Calculated properties

Pd5Au (P4/mmm) / HSE03 / cell volume V (Z = 1) 92.29 Å³ / volume per atom 15.38 Å³
fluorite NpO2 / DFT (PBEsol) / cell volume V 151.1 Å³ / number of atoms in the cell 12
VMn2Si6 (C222) / r2SCAN meta-GGA / cell volume V 211.7 Å³ / number of atoms in the cell 18 / volume per atom 11.76 Å³
Ca2BeO3 (Cmcm) / r2SCAN meta-GGA / cell volume V (24 atoms) 286.6 Å³
LaScIn4 (P6/mmm) / r2SCAN+SOC / cell volume V (6 atoms) 153.5 Å³
Ba2Ag(BO3)2 (C2/m) / r2SCAN meta-GGA / cell volume V 314.8 Å³ / number of atoms in the cell 22
La3LuCo4Sn2 (Amm2) / BEEF-vdW (remark: doubtful) / cell volume V (20 atoms) 437.8 Å³
Cd2Zn4SeS5 (P1) / r2SCAN meta-GGA / cell volume V 262.3 Å³ / number of formula units Z 1
Nb4CrOsB4 (P4/m) / r2SCAN meta-GGA / cell volume V (10 atoms) 116.4 Å³ / volume per atom 11.64 Å³
delafossite AgInO2 (R-3m) / rMS-RPBEl / cell volume V (hexagonal axes) 182.8 Å³ / number of atoms in the cell 12 / volume per atom 15.24 Å³
Ga2AlSb3 (P3m1) / r2SCAN meta-GGA / cell volume V 348.5 Å³ / number of formula units Z 2
Zr5MoRh4 (P4/mmm) / DFT (PBEsol) / cell volume V 173.5 Å³ / number of formula units Z 1